HfNi$_2$Al$_5$ (I4/mmm, no. 139)
functional: r2SCAN
ΔE$_f$: -0.6 eV atom⁻¹

Zr$_3$PdSi$_3$ (C2/m, no. 12)
functional: MACE-MPA-0 (machine-learned potential)
ΔE$_f$: -0.9 eV atom⁻¹